Computed values

* cubic TaAl28 (space group I-43m): r2SCAN ħω_p 4.79 eV, rms electron group velocity at E_F 5.95 ×10⁵ m/s, ρ_0λ product 14.0 ×10⁻¹⁶ Ω m²
* Mn2CrSe4 (space group P-1): r2SCAN average QTAIM atomic volume of Mn 11.7 Å³, average QTAIM atomic volume of Cr 10.9 Å³, average QTAIM atomic volume of Se 26.8 Å³
* monoclinic ordered Hf1.25Zr0.75S (space group Cm): r2SCAN Zr–neighbour distance averaged over the 3 closest atoms 2.597 Å, Hf–neighbour distance averaged over the 3 closest atoms 2.590 Å
* MnPd3Cu (space group C2/c): r2SCAN manganese 3d density of states at the Fermi energy per eV per manganese atom 0.14, palladium 4d density of states at the Fermi energy per eV per palladium atom 0.27, copper 3d density of states at the Fermi energy per eV per copper atom 0.15
* triclinic C13H16Ru (space group P-1), pressure: 2 GPa: r2SCAN+D3(BJ) (remark: without LO-TO splitting) highest-frequency Γ mode without LO–TO splitting 3227 cm^-1
* orthorhombic Sc6Ni2Ga (space group Immm): r2SCAN ρλ along the worst axis 41.5 ×10⁻¹⁶ Ω m²
* monoclinic YScPt2Sb2 (space group Pm): HSE06 calculated E_g^dir 0.86 eV, calculated fundamental gap including spin–orbit effects 0.69 eV, calculated smallest direct gap including spin–orbit coupling (SOC) 0.69 eV
* rhombohedral Hf2WAl3 (space group R-3m), aluminum-site tin (SnAl), site fraction 1/12: MS-B86bl DOS near E_F (about ±0.4 eV) 0.605 states/eV per atom
* monoclinic Sc3Pd2Au2 (space group C2/m): r2SCAN cell volume per atom 18 Å³/atom
* tetragonal NaBeP(1 0 1) surface (space group P4/nmm), slab thickness = 13.0 Å: HSE06 calculated E_gap 1.2 eV
* orthorhombic ScNiRhIr (space group Pmmm): r2SCAN cell volume per atom 14 Å³/atom
* orthorhombic Zn2OCl2 (space group Fddd): mTASK effective mass of electrons 0.39 m_e
* cubic AuZr2S4 (space group Fd-3m): r2SCAN (remark: metallic, and in good metals electrons carry most of the heat) bulk modulus divided by modulus of rigidity 4.49, longitudinal sound velocity 4.63 km/s, S-wave velocity V_S 1.92 km/s, average sound velocity 2.17 km/s, θ_Debye 232 K, minimum phonon thermal conductivity 0.61 W/mK
* Sn2TeSe3 (space group Pmn21): r2SCAN+rVV10 calculated monolayer bandgap E_g 0.25 eV, calculated E_g,dir (monolayer) 0.34 eV, calculated monolayer band gap with spin-orbit coupling 0.19 eV
* monoclinic silicon carbide (space group P21): r2SCAN magnetization M 0.0 μ_B/atom
* orthorhombic Ag2HgSnS2Se2 (space group Fmm2), (001) biaxial strain, ε = +2.4%: PBEsol cell volume per atom 26 Å³/atom
* tetragonal HfCr4Zn3 (space group P4/mmm): r2SCAN (remark: not the ground state) C13 83.53 GPa, C33 109.8 GPa, C44 88.08 GPa, maximum local spin moment 3.573 μ_B, Poisson's ratio ν_H in the Hill approximation 0.262, v_L (polycrystal) 4.707 km/s
* tetragonal Ca2Pt7GaSi3 (space group I-4m2): r2SCAN NN Pt–Si separation 2.35 Å, NN Pt–Ga separation 2.83 Å, first-neighbor distance r(Pt–Pt) 2.83 Å, NN Ca–Pt separation 3.08 Å
* tetragonal CaMg2Pd3 (space group P4/mmm): MACE-MPA-0 (machine-learned potential) (remark: without LO-TO splitting) highest-frequency Γ mode without LO–TO splitting 254 cm^-1
* orthorhombic TiP2S6 (space group Fdd2): r2SCAN optical dielectric constant 5.53, ε_ion 3.82, refractive index (RI) 2.35, optical anisotropy Δn 0.589, optical reflectivity at photon energies below E_g 0.163, electronic polarizability volume 34.1 Å³ per formula unit
* MgZr2Pd3 (space group P-3m1): r2SCAN average QTAIM atomic volume of Mg 5.7 Å³, average QTAIM atomic volume of Zr 14.2 Å³, average QTAIM atomic volume of Pd 24.2 Å³
* monoclinic cadmium chromate (space group C2/m): r2SCAN shifted to the HSE06 gap E_onset (direct absorption, α = 1/μm) 3.95 eV, calculated absorption edge offset above E_g 0.19 eV, E_onset (direct absorption, α = 10/μm) 4.06 eV, 589 nm absorption coefficient due to k-conserving transitions 0.00 per μm, theoretical maximum power conversion efficiency of a 0.5 μm thick solar cell from direct absorption 0.1 %
* MgHgSeS (space group R3m): r2SCAN (remark: signs depend on the cell's orientation) second harmonic generation (SHG) coefficient d33 -48.2 pm/V, second harmonic generation (SHG) coefficient d22 44.2 pm/V, second harmonic generation (SHG) coefficient d31 -21.7 pm/V
* orthorhombic Sn2CN4 (space group Aea2): optB88-vdW E_f 0.4 eV per atom
* tetragonal MnAlSn (space group P4/nmm), AFM ↑↓↑↓: PBEsol mean nearest-neighbor separation 2.619 Å
* monoclinic Ba2Cu(PO4)2(2 0 -1) surface (space group C2/m), outermost layer Ba, subsurface O, from the bulk band edges: HSE06 VBM depth below vacuum 5.7 eV
* Pb2BrCl3 (space group P3m1): r2SCAN+rVV10 effective mass of electrons 0.68 m_e
* rhombohedral CaSeF6 (space group R-3): r2SCAN bulk modulus K 12 GPa
* HfV3O9 (space group C2), double counting: following, bands: r2scan, kelvin: 600: r2SCAN+DMFT at 600 K, paramagnetic E_g (DMFT, paramagnetic) 1.3 eV, largest screened local moment along one axis from paramagnetic DMFT 0.97 μ_B, maximum DMFT instantaneous local moment √⟨m_z²⟩ 1.59 μ_B
* tetragonal Ba5Sb2OSe (space group P4/mmm): r2SCAN+rVV10 C11 74.3 GPa, C12 20.7 GPa, C13 20.5 GPa, C33 72.7 GPa, C44 18.1 GPa, C66 24.1 GPa
* orthorhombic scandium(III) sulfide (space group Fddd): strained cells' levels (r2SCAN, without spin-orbit coupling) hole deformation potential Ξ_h 1.4 eV
* monoclinic Mg4Ni2In3 (space group C2/m): r2SCAN width of the hyperbolic region 0.00 eV, avg. Im ε_inter for λ from 800 to 2500 nm 43